SevenNet-0 (machine-learned potential) run on Mn6AgZnN2 in P4/mmm, No. 123 finished: unit cell volume = 120.4 Å³, number of formula units Z = 1
HSEsol run on Au2GaPb2 in Cmc21, No. 36 finished: unit cell volume (Z = 4) = 495.5 Å³
r2SCAN+rVV10 run on Al5Se8 in F-43m, No. 216 finished: unit cell volume = 1124 Å³, number of formula units Z = 4, volume per atom = 21.61 Å³
r2SCAN+rVV10 run on Cd3ZnTe4 in I-42m finished: unit cell volume = 525.3 Å³, number of formula units Z = 2, volume per atom = 32.83 Å³
r2SCAN run on SrNb2O6 in P-31m, No. 162 finished: unit cell volume (9 atoms) = 129.8 Å³
PBEsol run on Li2CoGeO4 in P2/m, No. 10 finished: unit cell volume = 70.46 Å³, number of formula units Z = 1
HSE06 run on InMnF3 in Ama2, No. 40 (remark: not the ground state) finished: unit cell volume = 408.9 Å³, number of atoms in the cell = 20, volume per atom = 20.44 Å³
r2SCAN run on Gd6TeO12 in R-3, No. 148 finished: unit cell volume (hexagonal axes, 57 atoms) = 808.8 Å³
PET-OMat-S (machine-learned potential) run on In3AlAs3Sb in R3m finished: unit cell volume (hexagonal axes) = 712.9 Å³, number of atoms in the cell = 24
r2SCAN run on La8NiGa2 in C2/m finished: unit cell volume (Z = 2) = 653.8 Å³
HSE06 run on Mg4La4Al3CdIn4 in P-43m finished: unit cell volume (16 atoms) = 407.0 Å³, volume per atom = 25.43 Å³
LDA run on Ca2SnGeF8 in P4mm, No. 99 finished: unit cell volume = 156.8 Å³, number of atoms in the cell = 12